Q: What does r2SCAN meta-GGA give for the (11-23) surface of SrBiAlTiO6 [R3]?
A: The surface energy is 1.18 J/m².

Task: estimate the HSE06 hybrid DFT result for Li_Mg in Be2MgTe3 [Cc].
Answer: transition level above valence band (0/-1) 0.09 eV and transition level below conduction band (0/-1) 2.67 eV